crystal; space group; system; functional; remark; result
Y3Ge7; Cmmm; -; RPBE; −0.07 eV on another face; E_ads(N) from RPBE -0.31 eV
Ba₄Ge₂O; P2₁/m; (010) surface; RPBE; relaxed again to a volume 8% larger than its try's; E_ads(N) from RPBE -0.14 eV
Fe₃Rh; P4/nmm; (001) surface, slab: large; RPBE; -; "E_ads(N) from RPBE 0.04 eV; E_ads(O) from RPBE 0.98 eV; RPBE adsorption energy difference E_ads(N) − E_ads(O) -0.94 eV"
SrLaNiCuGe2N2; Pmm2; (111) surface; RPBE; -; E_ads(N) from RPBE 0.63 eV